Calculations on Ba2PtAu3Sn4 in P-4m2 with DFT (r2SCAN) yield a Ba 5d partial density of states at the Fermi level per eV per Ba atom of 0.53, a Pt 5d partial density of states at the Fermi level per eV per Pt atom of 0.37, an Au 5d partial density of states at the Fermi level per eV per Au atom of 0.11, a Sn 5s partial density of states at the Fermi level per eV per Sn atom of 0.080 and a Sn 5p partial density of states at the Fermi level per eV per Sn atom of 0.52.

With r²SCAN with HSE06 band edges, we obtain for Li_{Zn} in SrZn2O3 in Immm (optimal growth conditions for forming the defect) (remark: further charges may be stable) a defect formation energy at mid-gap of -0.27 eV.

With DFT (r2SCAN), we obtain for TlCrTeO6 in P-31c a spacing between the uppermost valence band and the next one of like spin of 0.00 eV.

With r²SCAN with HSE06 band edges, we obtain for F on O's site in BaMo4O8(PO4)2 in I-42m (site 8i at 0.14 0.14 0.22, in the growth that favours it most) (remark: further charges may be stable) a defect formation energy at mid-gap of 0.97 eV.

Calculations on Zn2HfO4 in P4122 with r²SCAN0 yield a total magnetic moment per atom of 0.00 μB per atom.

With PBEsol+SOC, we obtain for TiCrN2 in P4/mmm a total magnetic moment per atom of 0.62 μB per atom.

Calculations on Pmmn Cu3Sn(021) on Pnma Sb2Se3(100) with r²SCAN+rVV10 yield a shortest nearest-neighbour distance across the interface of 2.41 Å and an interface dipole potential of -0.14 eV.

With DFT (r2SCAN), we obtain for Mg2TeS in P3m1 (remark: signs depend on the cell's orientation) a SHG coefficient d31 of 1.69 pm/V, a SHG coefficient d33 of -1.63 pm/V and a SHG coefficient d22 of -0.79 pm/V.

Calculations on RbVBr3 in P63cm with r²SCAN+U+rVV10 yield a density of states effective mass for electrons of 15 m_e, an effective density of states for electrons at T = 300 K of 1.4e+21 cm^-3, a splitting between the lowest CB and the next like-spin CB of 0.00 eV, a m_h of 8.8 m_e, a density-of-states mass m_d* for holes of 8.6 m_e and a N_v at 300 K of 6.3e+20 cm^-3.

Calculations on a-Si0.59Sr0.24La0.17O0.945N0.487 with r²SCAN+rVV10 (remark: a learned potential made the glass; this method failed its lab check; its conductivities tend to be low) yield an Allen-Feldman thermal conductivity at 300 K of 0.638 W/(m K) and a coefficient of thermal diffusivity at 300 K of 0.330 mm²/s.

Calculations on WFeB2 in Pnma ([001] axis strained uniaxially by +1%) with DFT (r2SCAN) yield a unit cell dimension a of 5.209 Å, a lattice constant b of 3.175 Å, a cell length c of 8.877 Å, a mass per unit volume of 11.82 g/cm³, a mean nearest-neighbour distance of 1.975 Å and a distance from iron to the closest atom in its first coordination shell of 2.016 Å.

With DFT (r2SCAN), we obtain for La2Rh in Pnma a La 5d partial density of states at the Fermi level per eV per La atom of 0.80, a La 4f partial density of states at the Fermi level per eV per La atom of 0.084 and a Rh 4d partial density of states at the Fermi level per eV per Rh atom of 0.22.

With DFT (r2SCAN), we obtain for YSc5As6 in C2/m a zz component of the Y electric-field-gradient tensor in its principal axis system of 0.08 ×10²¹ V/m² and an EFG asymmetry parameter η at the Y site of 0.21.

With DFT (r2SCAN), we obtain for SmPtAs in P63/mmc a reflectivity for light of wavelength 450 nm of 40 %, a reflectivity for light of wavelength 550 nm of 45 %, a reflectivity for light of wavelength 633 nm of 45 % and a reflectivity for light of wavelength 650 nm of 46 %.

Calculations on CsRbGa2As2O7 in Imm2 with DFT (r2SCAN) yield a zz component of the Cs electric-field-gradient tensor in its principal axis system of 10.5 ×10²¹ V/m², an EFG asymmetry parameter η at the Cs site of 0.16, a Cs quadrupolar coupling magnitude of 0.869 MHz, a position of the highest-frequency peak in the cesium NQR spectrum of 0.186 MHz, a zz component of the Rb electric-field-gradient tensor in its principal axis system of 6.77 ×10²¹ V/m² and an EFG asymmetry parameter η at the Rb site of 0.33.

With optPBE-vdW, we obtain for Ni6GeTe2 in I4mm (remark: doubtful: it includes the strain energy of another functional's geometry) a ΔH_f of -0.14 eV atom⁻¹.

With r²SCAN+rVV10, we obtain for RbTlAgCl3 in P21/m a hole effective mass m_h* at 5° from [001] of 2.2 m_e, a hole eff. mass (b direction) of 4.6 m_e and a hole effective mass m_h* at 5° from the (100) normal of 14 m_e.

With PET-MAD-S 1.6+D3(BJ) (machine-learned potential), we obtain for indium monoselenide (InSe) in C2/m ((100) in-plane biaxial strain of +0.75%) (remark: doubtful: it relaxed to a cell whose proportions differ from the given one's by over 8%) a lowest Γ-point phonon frequency excluding acoustic modes (imaginary reported as negative) of 58.79 cm^-1.

Calculations on ordered MoS1.5Se0.5 in Pm with DFT-LDA (remark: doubtful: it includes the strain energy of another functional's geometry) yield a ΔH_f of -0.91 eV atom⁻¹.

Calculations on SnI2O6F2 in P21 with r²SCAN+rVV10 yield a gravimetric heat capacity at constant volume (298 K) of 0.419 J g⁻¹ K⁻¹.

Calculations on TiTa3C2 in C2/m with DFT (PBEsol) yield a near-Fermi-level density of states (DOS, window half-width ≈ 0.4 eV) of 0.568 states/eV per atom.

With DFT (r2SCAN), we obtain for YScAlN3 in P3m1 (+1.6% uniaxial strain along [1-100]) a lowest Γ-point phonon frequency excluding acoustic modes (imaginary reported as negative) of 139.6 cm^-1, a mean phonon thermal conductivity κ_ph at a temperature of 300 K of 5.296 W/(m K), an in-plane (⊥ c) lattice thermal conductivity at 300 K of 5.401 W/(m K), a κ_ph ∥ c at 300 K of 5.087 W/(m K) and a κ_l,avg (300 K, no isotope scattering) of 5.297 W/(m K).

With AM05, we obtain for divanadium nitride (V2N) in P42/mnm a ΔH_f of -0.99 eV atom⁻¹. In the lab, V2N (P-31m) shows a formation enthalpy of -264.5 kJ/mol (298 K).

With r²SCAN+rVV10 with HSE06 band edges, we obtain for Ge_{In} in AgInGeTe4 in I-4 an unpaired electron number in the q = +1 state of 0.00, an unpaired electron number in the q = 0 state of 1 and an unpaired electron number in the q = -1 state of 0.00.